Simulation summary

Compound	Space group	Functional	Result
BLiO3Sr	P2_1/c	r²SCAN	Li root mean square displacement (1D RMSD) at 298 K 0.110 angstrom; Sr root mean square displacement (1D RMSD) at 298 K 0.084 angstrom; B root mean square displacement (1D RMSD) at 298 K 0.081 angstrom; O root mean square displacement (1D RMSD) at 298 K 0.097 angstrom
As4BrKO6	P6/mmm	r²SCAN+rVV10	K root mean square displacement (1D RMSD) at 298 K 0.171 angstrom; As root mean square displacement (1D RMSD) at 298 K 0.107 angstrom; O root mean square displacement (1D RMSD) at 298 K 0.130 angstrom; Br root mean square displacement (1D RMSD) at 298 K 0.164 angstrom